compound & symmetry & case & functional & remark & result \\
\hline
c-BAs & - & +1.5% biaxial strain in the (001) plane & WC & - & electron effective mass 0.30 m0 \\
ordered In$_{0.8}$Al$_{0.2}$P & No. 8 & point defect Pb$_{In}$ (site 2 of 4), 1 in 12 & HSE06 & doubtful & net spin magnetic moment per cell 0.500 μ_B; maximum site-projected spin moment 0.049 μ_B \\
Ca$_{2}$MgN$_{2}$ & No. 60 & - & r2SCAN & - & calculated density 2.90 g/cm^3; decomposition energy (negative if stable) 39 meV per atom; cohesive energy E$_{c}$ 4.02 eV/atom \\
CaInN & No. 129 & neutral point defect v$_{N}$ & r2SCAN+rVV10 & - & net magnetic moment of the vacancy supercell relative to the pristine supercell 0.00 μ_B \\
CaB$_{3}$C$_{4}$N & No. 25 & - & r2SCAN & - & optical dielectric constant calculated with r2SCAN 6.73 \\
Rh$_{3}$Pt$_{2}$Ge$_{3}$ & No. 55 & no spin & r2SCAN & - & calculated density 12.75 g/cm^3; cohesive energy E$_{c}$ 5.31 eV/atom; density of states at the Fermi level 0.31 per eV per atom \\
AcBiNb$_{2}$O$_{8}$ & No. 5 & - & r2SCAN & - & decomposition energy (negative if stable) 22 meV per atom \\
LaTiTaO$_{6}$ & No. 19 & - & r2SCAN & without LO-TO splitting & highest phonon wavenumber at q = 0 (without LO–TO splitting) 857 1/cm \\
Sr$_{2}$ZnP$_{2}$ & No. 139 & - & PET-MAD-S 1.6 (machine-learned potential) & - & second-order elastic constant C$_{44}$ 4.84 GPa; isotropic Poisson ratio (VRH) 0.310 \\
YPd$_{2}$In & No. 225 & on the lattice of YAu2In & PBEsol & - & mean density of states in a window of roughly ±0.2 eV centred on E$_{F}$ 0.533 states/eV per atom; average v$_{F}$ 6.620 10⁵ m/s \\
ZrIrAs & Pnma & - & r2SCAN+rVV10 & - & cell volume per atom 16.5 Å³ per atom \\
Sn$_{2}$Sb$_{12}$P$_{7}$ & No. 147 & - & r2SCAN & - & imaginary part of the interband dielectric function averaged over 800–2500 nm 56.7; average 700–1350 nm optical absorption per particle volume for a small spherical nanoparticle in water 3.4 μm² per μm³; average 400–700 nm optical absorption per particle volume for a small spherical nanoparticle in water 11.1 μm² per μm³ \\
BaCaSi & No. 62 & - & LAK & - & calculated density 3.41 g/cm^3; decomposition energy (negative if stable) 8 meV per atom \\
Sr$_{4}$Zn$_{2}$Sn$_{3}$N$_{8}$ & No. 164 & - & r2SCAN & - & net magnetization 0.00 Bohr magnetons per atom \\
Lu$_{2}$ThS & No. 166 & - & r2SCAN & - & E$_{f}$ -1.01 eV/atom \\
NaSc(SO₄)₂ & C2/m, no. 12 & - & r2SCAN+rVV10 & - & lowest zone-centre optical mode frequency 79 1/cm; highest Γ-point phonon frequency including LO–TO splitting 1324 1/cm \\